Calculated properties

Task: estimate the isotropic Eliashberg theory in r2SCAN result for Al2B (space group P-3m1, No. 164) (spin-orbit: if heavy).
Answer: isotropic Eliashberg T_c (r2SCAN, SOC-corrected where applicable) 1.5 K

Q: What does isotropic Eliashberg theory in r2SCAN give for L12 ScAl3 (space group Pm-3m) (spin-orbit: if heavy)?
A: The isotropic Eliashberg T_c (r2SCAN, SOC-corrected where applicable) is 0.0 K.